Na3LuBr6 (R3) by HSE06 -> volume of the unit cell (hexagonal axes) 931.7 Å³, number of atoms in the cell 30
CuH2K (C2/c) by r²SCAN -> volume of the unit cell (Z = 4) 252.5 Å³